First-principles data

Formula & Space group & System & Theory & Remark & r2SCAN activation energy for dissociation of adsorbed H$_2$ [eV] & r2SCAN E$_{act}$ for surface dissociation of H$_2$ (gas-phase initial state) [eV] & Energy of the H$_2$ dissociation transition state with the r2SCAN functional [eV] \\
\hline
α-ThSi2-type LaGe2 & I41/amd & (105) surface & r2SCAN meta-GGA & on (105), next to La & 0.82 & 0.681 & 0.68 \\
HfAl$_8$C$_7$ (hafnium aluminum carbide) & R$\bar{3}$m & (10$\bar{1}$4)-oriented surface & r2SCAN meta-GGA & on (10−14), next to Al & 0.37 & 0.273 & 0.27 \\